Computed values

[LDA] trigonal ordered Ga0.75Al0.25N (space group P3m1, trigonal), (0001)-plane biaxial strain: +2.4%, cell clamped out of plane: strain-induced change in total energy = 18.50 meV per atom, mean biaxial stress (tension positive) = 11.12 GPa